First-principles data

Eliashberg theory (on r²SCAN's linear response, with PBEsol's spin-orbit correction) run on monoclinic intermetallic Y₄Pt₃Ga (Pm), spin-orbit: if heavy finished: ξ_clean (r²SCAN, incl. spin-orbit coupling correction, if any) = 592 nm, λep⟨(ħω)²⟩ in r²SCAN, including any correction for spin–orbit coupling = 80 meV²
Eliashberg theory (on r²SCAN's linear response, with PBEsol's spin-orbit correction) run on tetragonal HfTiN₂ (hafnium titanium nitride) (P4/mmm) finished: ξ_clean (r²SCAN, incl. spin-orbit coupling correction, if any) = 31 nm, λep⟨(ħω)²⟩ in r²SCAN, including any correction for spin–orbit coupling = 1093 meV², logarithmic average phonon frequency ω_log in r2SCAN, including any spin-orbit correction = 22.9 meV